Computed values

Task: estimate the r²SCAN result for the (211) face of Fe₂BaSb₂ (I4/mmm, No. 139).
Answer: surface energy per unit area 0.81 J/m²

Q: What does r²SCAN+rVV10 give for the (101̄) face of KC₁₂PF₆ (P1̄, No. 2) (remark: perhaps lowered by a distortion)?
A: The surface energy per unit area is 2.13 J/m².

Task: estimate the PBEsol result for the (110) surface of VB (I41/amd) (6.3 Å film).
Answer: surface energy per unit area 3.77 J/m²

Q: What does r²SCAN give for the (211) face of lanthanum hafnate pyrochlore?
A: The surface energy per unit area is 1.85 J/m².

Q: What does BLYP give for the (100) surface of LaIrAl3 (I4mm) (8.6 Å film) (remark: doubtful: it includes the strain energy of another functional's geometry)?
A: The surface energy per unit area is 0.89 J/m².

Task: estimate the PBEsol result for the (110) face of InZnCaBa (F4̄3m, No. 216) (8.3 Å thick).
Answer: surface energy per unit area 0.58 J/m²

Q: What does r²SCAN give for the (120) surface of Lu7Y8RuO16(O2)8 (Cm)?
A: The surface energy per unit area is 0.94 J/m².

Q: What does HSE06 give for the (112̄0) face of Mo₅Ta (P3̄m1, No. 164) (6.7 Å thick) (remark: doubtful: it includes the strain energy of another functional's geometry)?
A: The surface energy per unit area is 3.35 J/m².

Task: estimate the r²SCAN+rVV10 result for the (113̄) face of Ti₂ON₂ (P1, No. 1).
Answer: surface energy per unit area 1.45 J/m²

Task: estimate the r²SCAN result for the (001) surface of ZrPtSi (Pnma) (ending in Pt over Si).
Answer: surface energy per unit area 2.21 J/m²

Task: estimate the r²SCAN result for the (110) surface of Ti2Cu (I4/mmm).
Answer: surface energy per unit area 2.20 J/m²

Task: estimate the r²SCAN result for the (201) face of orthorhombic calcium metatantalate.
Answer: surface energy per unit area 1.00 J/m²

Q: What does r²SCAN give for the (111) face of tetragonal pentatantalum trisilicide?
A: The surface energy per unit area is 2.52 J/m².

Task: estimate the r²SCAN result for the (301) face of CuRb₂AsSe₄ (I4̄, No. 82) (remark: may be polar).
Answer: surface energy per unit area 0.27 J/m²

Q: What does PBEsol give for the (100) face of Cu₂Pt₂Y (I4/mmm, No. 139) (5.6 Å thick)?
A: The surface energy per unit area is 1.69 J/m².

Q: What does r²SCAN give for the (0001) surface of NaCuSi3S7 (P31) (remark: may be polar)?
A: The surface energy per unit area is 0.39 J/m².

Task: estimate the r²SCAN result for the (301) surface of NaSr3Ta4O12 (Im-3).
Answer: surface energy per unit area 1.20 J/m²

Task: estimate the r²SCAN result for the (110) face of KTcO₅As (Pna2₁, No. 33).
Answer: surface energy per unit area 0.63 J/m²

Task: estimate the PBEsol result for the (100) face of Y₆CSe₃S₂ (C2/m, No. 12) (9.5 Å thick).
Answer: surface energy per unit area 1.35 J/m²

Task: estimate the r²SCAN result for the (011̄) face of MoLi₃O₄ (P1̄, No. 2).
Answer: surface energy per unit area 0.79 J/m²

Task: estimate the r²SCAN result for the (113) face of SnRu₄Hf₂Si (P4/mmm, No. 123).
Answer: surface energy per unit area 2.41 J/m²

Task: estimate the r²SCAN result for the (201̄) face of RhGa₂ScO₆ (Cm, No. 8).
Answer: surface energy per unit area 0.92 J/m²

Task: estimate the r²SCAN result for the (102) face of Pd₃Co (P4/mmm, No. 123) (Pd termination above CoPd).
Answer: surface energy per unit area 1.55 J/m²

Task: estimate the r²SCAN result for the (101̄1) face of Ni₁₃Li₁₁O₃₂ (R32, No. 155).
Answer: surface energy per unit area 1.32 J/m²

Task: estimate the r²SCAN+rVV10 result for the (011) face of Nb₆Sr₁₄O₂₉ (P1, No. 1) (remark: perhaps lowered by a distortion).
Answer: surface energy per unit area 1.01 J/m²

Q: What does r²SCAN give for the (001) surface of Y3Rh3Ga8 (Immm)?
A: The surface energy per unit area is 1.23 J/m².

Task: estimate the r²SCAN result for the (001) face of palladium diphosphide (C2/c, No. 15) (a half layer of Pd termination above P).
Answer: surface energy per unit area 1.48 J/m²

Q: What does r²SCAN give for the (001) surface of CaMgF4 (P21/c)?
A: The surface energy per unit area is 0.74 J/m².

Q: What does RPBE give for the (012) face of Ni₃CoSi₄ (P2₁/m, No. 11) (spin polarization neglected)?
A: The surface energy per unit area is 1.47 J/m².

Task: estimate the r²SCAN result for the (041) face of Al₄W (Cm, No. 8).
Answer: surface energy per unit area 1.60 J/m²

Q: What does r²SCAN+rVV10 give for the (101) face of GaCd₂AgSe₄ (I4̄2m, No. 121) (a half layer of Ag termination above Se)?
A: The surface energy per unit area is 0.52 J/m².

Q: What does r²SCAN give for the (010) face of NiCrY₂Si₄ (Pmmn, No. 59)?
A: The surface energy per unit area is 1.45 J/m².